Sr4Ta2S9 (space group P2/c, no. 13) by r2SCAN -> volume of the unit cell 750.9 Å³, number of atoms in the cell 30, volume per atom 25.03 Å³
Ga6N2P3As (space group P3m1, no. 156) by PET-OMAD-S (machine-learned potential) -> volume of the unit cell (Z = 1) 208.5 Å³
ZrTaRh2 (space group Amm2, no. 38) by r2SCAN -> volume of the unit cell 136.2 Å³, number of formula units Z 2
SrRuO3 (monostrontium ruthenate) (space group Pnma, no. 62) by r2SCAN -> volume of the unit cell 242.7 Å³, number of atoms in the cell 20
MgZn2Se3 (space group Cc, no. 9) by r2SCANh -> volume of the unit cell 572.6 Å³, number of atoms in the cell 24
K3Li2Cu3Ti4O12 (space group C2/m, no. 12) by r2SCAN+U -> volume of the unit cell (Z = 2) 566.9 Å³
Ag5Ga6O12 (space group P21/m, no. 11) by r2SCAN -> volume of the unit cell (Z = 2) 564.4 Å³
Fe2Co4B3 (space group I4/mcm, no. 140) by r2SCAN -> volume of the unit cell 315.7 Å³, number of formula units Z 4
LiCo2Si (space group Fm-3m, no. 225) by r2SCAN -> volume of the unit cell (16 atoms) 158.2 Å³, volume per atom 9.889 Å³
Mg5SSeTe3 (space group R3m, no. 160) by PET-MAD-S 1.6+D3(BJ) (machine-learned potential) -> volume of the unit cell (hexagonal axes) 876.4 Å³, number of formula units Z 3, volume per atom 29.21 Å³
Au5Al (space group R32, no. 155) by PBE -> volume of the unit cell (hexagonal axes) 318.1 Å³, number of formula units Z 3
trigonal tellurium (space group P3221, no. 154) by r2SCAN -> volume of the unit cell 108.5 Å³, number of atoms in the cell 3, volume per atom 36.16 Å³
Bi2PoTe2 (space group R-3m) by rev-vdW-DF2 -> volume of the unit cell (hexagonal axes, 15 atoms) 534.3 Å³
V4Si (space group R32, no. 155) by r2SCAN -> volume of the unit cell (hexagonal axes, 120 atoms) 1546 Å³
Na2C2 (space group P42/mnm) by r2SCAN -> volume of the unit cell (8 atoms) 149.0 Å³
Ca2Zn3Sn6 (space group Cmcm, no. 63) by r2SCAN -> volume of the unit cell 1082 Å³, number of atoms in the cell 44
CsCl-type CsAu (space group Pm-3m) by r2SCAN+D3(BJ) -> volume of the unit cell (2 atoms) 75.01 Å³
Ti5O8 (space group Cm, no. 8) by r2SCAN -> volume of the unit cell (26 atoms) 274.3 Å³
D024 ZrPd3 (space group P63/mmc, no. 194) by r2SCAN -> volume of the unit cell 256.0 Å³, number of atoms in the cell 16, volume per atom 16.00 Å³
Sn3Sb (space group I-42d, no. 122) by AM05 -> volume of the unit cell 444.8 Å³, number of formula units Z 4
BeHgS2 (space group I-42d) by PBEsol -> volume of the unit cell (16 atoms) 300.2 Å³
MgZn3Te4 (space group I-42m, no. 121) by PBEsol -> volume of the unit cell 466.5 Å³, number of formula units Z 2, volume per atom 29.16 Å³
Sc3InHf2S10 (space group I41/amd, no. 141) by r2SCAN+rVV10 -> volume of the unit cell 2921 Å³, number of formula units Z 8
CaPdSi3 (space group I4mm) by PBEsol -> volume of the unit cell 173.3 Å³, number of formula units Z 2